First-principles data

K3Cu2FeF9 (P-3m1)
functional: r²SCAN+U
site moments (Cu): -0.59 μB
site moments (Fe): 3.78 μB

CrCoMg30O32 (P4/mmm)
functional: r²SCAN+U
site moments (Co): 1.83 μB
site moments (Cr): 2.45 μB

UCaRbCl6 (P-31c)
functional: r²SCAN+U
site moments (U): 2.72 μB

Rh4Pt3SrO12 (Im-3)
functional: r2SCAN
site moments (Pt): 0.20 μB
site moments (Rh): 0.03 μB
site moments (O): 0.06 μB

IrFeS4 (P21/c)
functional: r2SCAN
site moments (Fe): 0.34 μB

VNaCl4 (C2/c)
functional: r²SCAN+U+rVV10
site moments (V): 1.74 μB

IrRh4Ni (Cmc21)
functional: r2SCAN
site moments (Ni): 0.94 μB
site moments (Ir): 0.26 μB

ScNbCoRu (P4mm)
functional: r2SCAN
site moments (Sc): -0.09 μB
site moments (Nb): -0.03 μB
site moments (Co): 1.51 μB
site moments (Ru): 0.05 μB